Computed values

| compound | symmetry | functional | volume [Å³/atom] |
|---|---|---|---|
| ilmenite-type MnVO3 | P-1 | r2SCAN+U | 10.6 |